strontium dibromide (Pbca) | r2SCAN | volume of the conventional unit cell 815.0 Å³ | number of formula units Z 8
NaAlSe2 (C2/c) | r2SCAN | cell volume V (Z = 4) 402.4 Å³ | volume per atom 25.15 Å³
AlP5N6 (P-6m2) | PBE+D3(BJ) | unit cell volume 152.9 Å³ | number of formula units Z 1
In4Ga4SSe7 (P3m1) | SevenNet-l3i5+D3(BJ) (machine-learned potential) | cell volume V 429.4 Å³ | number of formula units Z 1
Rb6Na2MnW6O24·12H2O (R-3m) | r2SCAN+U+rVV10 | unit-cell volume (hexagonal axes, Z = 3) 2750 Å³
Cd6BeCoCr16S32 (P3m1) | r2SCAN | unit cell volume (Z = 1) 1051 Å³
FeNi2 (I4/mmm) | r2SCAN | volume of the conventional unit cell (Z = 2) 65.68 Å³
HgIn4Te2Se (P2/m) | r2SCAN+rVV10 | cell volume V 221.2 Å³ | number of formula units Z 1
MgRu3Si2 (P4/mmm) | r2SCAN | conventional cell volume (6 atoms) 79.08 Å³ | volume per atom 13.18 Å³
Fe2Sb (P4/nmm) | SevenNet-0 (machine-learned potential) (remark: doubtful: it relaxed to a cell whose proportions differ from the given one's by over 8%) | volume of the unit cell (Z = 2) 90.84 Å³
LiAuPo (P6_3/mmc) | r2SCAN+rVV10 | unit cell volume (6 atoms) 150.1 Å³
Ti2CoPd2Si4 (P-3m1) | MACE-MPA-0 (machine-learned potential) | volume of the unit cell (9 atoms) 142.1 Å³
SbAlN2 (Cm) | PBEsol | unit cell volume (Z = 6) 360.1 Å³
Ag2SnF8 (C2/m) | r2SCAN | unit cell volume (Z = 2) 308.2 Å³
ordered Mg0.5Cd0.5S (Pmc2_1) | HSE06 | cell volume 192.3 Å³ | number of atoms in the cell 8
La2MgZnN (P4/mmm) | AM05 | volume of the unit cell (5 atoms) 110.8 Å³
Mg2MnNb2O8 (C2/c) | r2SCAN+U | unit cell volume 592.3 Å³ | number of formula units Z 4
Mg2TaIn (P4/mmm) | r2SCAN | unit cell volume 77.73 Å³ | number of atoms in the cell 4
Co4Ga3Ge (R3) | r2SCAN (remark: doubtful) | cell volume V (hexagonal axes, Z = 3) 293.8 Å³
Te4Sb3AsSe2 (Cm) | rVV10 | unit cell volume 622.8 Å³ | number of atoms in the cell 20 | volume per atom 31.14 Å³
SnGe2Si3N8 (Pm) | PET-OMAD-S (machine-learned potential) | cell volume V 167.4 Å³ | number of formula units Z 1 | volume per atom 11.95 Å³
Gd3ScO6 (Cmc2_1) | r2SCAN | unit cell volume (40 atoms) 562.4 Å³
LuAgO (P4/nmm) | WC | unit cell volume (6 atoms) 101.4 Å³ | volume per atom 16.90 Å³
barium diuranate (I4_1/amd) | r2SCAN+rVV10 | cell volume 602.0 Å³ | number of formula units Z 4
silver bismuthate (C2/m) | HISS+SOC | unit cell volume (Z = 4) 305.1 Å³ | volume per atom 15.26 Å³
Ti2Co3NiAl10 (Amm2) | HSE06 | volume of the conventional unit cell 431.4 Å³ | number of atoms in the cell 32 | volume per atom 13.48 Å³
RuCo2Al (Fm-3m) | PBEsol | unit cell volume 192.5 Å³ | number of atoms in the cell 16 | volume per atom 12.03 Å³
dicesium telluride (Pnma) | LDA | unit-cell volume (Z = 4) 550.6 Å³ | volume per atom 45.89 Å³
CaLa12Ag3Ge4S28 (P3) | r2SCANh | unit-cell volume 1123 Å³ | number of atoms in the cell 48
LaRh2Zn4 (I4/mmm) | r2SCAN | conventional cell volume 228.3 Å³ | number of formula units Z 2
VPd12Cu3 (P4/mmm) | r2SCAN | volume of the unit cell 227.7 Å³ | number of formula units Z 1 | volume per atom 14.23 Å³
MnCo2 (P-3m1) | LDA | unit cell volume 29.18 Å³ | number of formula units Z 1 | volume per atom 9.727 Å³